Simulation summary

Compound; Symmetry; Functional; Remark; Result
AgHfS4Tm; Imma; DFT (r2SCAN); 4f levels left out; "E_above_hull 0.0 meV atom⁻¹; crystal density 6.02 g/cm³; E_form (SOC) -1.681 eV per atom"
PdSe3TlU; Cmcm; r²SCAN+rVV10; -; "E_above_hull 0.0 meV atom⁻¹; E_coh per atom 4.48 eV per atom; crystal density 8.66 g/cm³; E_form (SOC) -0.982 eV per atom"